[r2SCAN+U] CrP2O7 [P2_1/c]: other spins edge below the valence band top = 0.68 eV, other spins edge above the conduction band bottom = 1.93 eV
[r2SCAN+U] Am2FeCoO6 [P2_1/c]: other spins edge below the valence band top = 1.66 eV, other spins edge above the conduction band bottom = 0.70 eV
[r2SCAN+U] tundrite-(Ce) (Na2Ce2TiSiO12C2): other spins edge below the valence band top = 2.43 eV, other spins edge above the conduction band bottom = 0.02 eV
[r2SCAN+U] V3Ni2Ca3O12 [I-42d]: other spins edge below the valence band top = 2.04 eV, other spins edge above the conduction band bottom = 0.11 eV